According to r2SCAN, Ca2NiRh3Ga4 (space group P-4m2) has a mean Bader charge on calcium atoms of 1.43 e, a mean Bader charge on nickel atoms of -0.37 e, a mean Bader charge on rhodium atoms of -1.09 e and a mean Bader charge on gallium atoms of 0.20 e. According to r2SCAN, BrHgIn (space group F-43m) has an average volume per atom of 35 Å³ per atom. At the MACE-MPA-0 (machine-learned potential) level, Ru2Al2Ge (space group P-3m1) (on the lattice of Co2Al2Ge) shows a frequency of the lowest Γ-point optical mode (negative values denote imaginary frequencies) of 132.8 cm^-1. At the r2SCAN level, CrMn2SiC (space group Cmcm) shows a ΔEf of -0.2 eV/atom.